Computed values

| Formula | Symmetry | Method | Remark | me* [m0] |
|---|---|---|---|---|
| FeAg2GeS4 | #82 | r²SCAN | - | 2.10 |
| Bi2Si3O9 | #176 | TASK | - | 0.88 |
| C18H28N2O9 | #5 | r²SCAN+rVV10 | - | 6.40 |
| BiInNa2Br6 | #146 | GGA-PBEsol | doubtful | 0.79 |